First-principles data

| Compound | Space group | Functional | Result |
|---|---|---|---|
| Zn3Cr3O8 | R-3m | r²SCAN+rVV10 | cell volume (hexagonal axes, Z = 3) 430.5 Å³ |
| BiNiNbO5 | P-1 | r²SCAN+U | unit-cell volume 230.1 Å³; number of atoms in the cell 16 |
| Al1 Mo2 Nb1 | P4/mmm | r2SCAN | conventional cell volume (4 atoms) 64.48 Å³ |
| Lu1 Nb1 O3 | P63/mcm | r2SCAN | cell volume 387.3 Å³; number of atoms in the cell 30; volume per atom 12.91 Å³ |
| Mg1 O2 V1 | Pmmn | r²SCAN+U | cell volume V 77.52 Å³; number of formula units Z 2 |
| Au4 Si4 Y3 | Immm | r2SCAN | cell volume (Z = 2) 418.7 Å³; volume per atom 19.03 Å³ |
| CsPb | P42/nmc | r2SCAN | unit cell volume 821.3 Å³; number of formula units Z 8 |
| Pb1 Th1 | R-3m | r2SCAN | unit-cell volume (hexagonal axes) 182.1 Å³; number of atoms in the cell 6; volume per atom 30.35 Å³ |
| Ge1 O8 Si1 Zr2 | P3m1 | rigid-ion Morse (force field) | conventional cell volume 300.5 Å³; number of formula units Z 1 |
| Hg1 Pb3 Se2 Te2 | Cmmm | vdW-DF2 | unit cell volume (16 atoms) 560.7 Å³ |
| C1 N1 S2 Sc1 | P4/nmm | r²SCAN+rVV10 | conventional cell volume 204.9 Å³; number of atoms in the cell 10 |
| Al3 Ru2 | I4/mmm | PBEsol | unit-cell volume (Z = 2) 134.6 Å³ |